[r2SCAN, with a core hole] LiCu₂TaO₄ (No. 15), element: O: mean O 1s BE (with core hole) = 529.99 eV, range of O 1s core-level binding energies across sites = 0.28 eV